First-principles data

In the lab, GaCuTe2 (I-42d) shows a bulk modulus of 44 GPa (chalcopyrite). We ran r2SCAN meta-GGA on chalcopyrite GaCuTe2 and found that its bulk modulus is 55 GPa. We ran r2SCAN meta-GGA on the (201) surface of HfMnSi in Pnma and found that its γ_surf is 2.37 J/m^2. We ran r2SCAN meta-GGA on the B_Ga–N_As center in GaAs (remark: B_Ga–N_As(-2) has rearranged away from the named sites) and found that its charge-state transition level (0/2−) referenced to the VBM is 0.52 eV. We ran r2SCAN meta-GGA on NiInCr4Se8 in F-43m and found that its atomic volume is 21.2 A^3/atom. When CuSr2O2F2 in I4/mmm, tetragonal is calculated with r2SCAN meta-GGA, the energy above the convex hull is 52 meV atom⁻¹, the E_coh is 5.01 eV per atom and the theoretical density is 5.19 g/cm^3. We ran HSE06 hybrid DFT on In8Cu2AuPd in I4/mmm, tetragonal and found that its computed bandgap is 0.00 eV. We ran r2SCAN meta-GGA on GaCuSiSe4 in I-4, tetragonal and found that its root-mean-square displacement of Cu along one axis at 0 K is 0.053 Å, its root-mean-square displacement of Ga along one axis at 0 K is 0.044 Å, its root-mean-square displacement of Si along one axis at 0 K is 0.049 Å and its root-mean-square displacement of Se along one axis at 0 K is 0.043 Å. We ran r²SCAN+rVV10 on a rhombohedral PdCoO2(0001)/perovskite GdGaO3(001) stack (remark: this method failed a lab check: work of separation) and found that its ideal work of separation is 2.66 J/m^2. When holes in SrBiO2Cl in Cmcm is calculated with r²SCAN with spin–orbit coupling, the thermoelectric power (TEP) at 300 K with doping of 1e+18 per cubic centimetre is 691 μV K⁻¹, the thermoelectric power (TEP) at 300 K with doping of 1e+19 per cubic centimetre is 492 μV K⁻¹, the thermoelectric power (TEP) at 300 K with doping of 1e+20 per cubic centimetre is 294 μV K⁻¹ and the thermoelectric power (TEP) at 300 K with doping of 1e+21 per cubic centimetre is 96 μV K⁻¹. When LiLaGe2 in Pnma is calculated with r2SCAN meta-GGA, the elastic tensor component C44 is 54.2 GPa, the elastic tensor component C55 is 38.5 GPa and the elastic tensor component C66 is 61.9 GPa. When CuAu14Zn in Amm2 is calculated with r2SCAN meta-GGA, the computed band-gap energy (incl. SOC) is 0.00 eV. We ran r2SCAN meta-GGA on TaTi5C4(001) in C2/m, monoclinic (outermost layer Ti, subsurface C) and found that its vacuum work function is 3.57 eV.